DFT results

- InK3Br6 (P21/c): r2SCAN+rVV10 average volume per atom 33.4 Å³/atom
- K2Hg2Te2Se (C2/m): r2SCAN+rVV10 average volume per atom 34.3 Å³/atom
- SnInZr4 (P4/mcc): DFT (r2SCAN) C_abs/V of a small sphere in water (400–700 nm) 17 μm²/μm³, C_abs/V of a small sphere in water (700–1350 nm) 6.0 μm²/μm³
- Ta3Mo2Ir (Cmmm): DFT (r2SCAN) C11 397 GPa, C12 207 GPa, C13 180 GPa, C22 407 GPa, C23 171 GPa, C33 425 GPa
- ZrTiAu (I4mm): MS-B86bl formation enthalpy -0.46 eV per atom
- C24H26N4O14 (P-1): r2SCAN+rVV10 E_hull 277 meV atom⁻¹, E_coh per atom 4.88 eV per atom, ρ 1.57 g/cm³
- HgPbLi2F8 (C2/m): DFT (r2SCAN) theoretical smallest valence-to-conduction band separation at the same k-point 2.93 eV, theoretical Eg^SOC 2.31 eV
- Ag2Sn3Se8 (C2/m): r2SCAN+rVV10 theoretical VBM–CBM gap 0.00 eV